B3PW91 gives MgHg4STe4 in I-4m2 (-1.5% biaxial strain in the (001) plane) a computed E_gap of 0.73 eV.

DFT (PBEsol) gives Li4CaW3O12 in P2/c a B_0 of 75 GPa.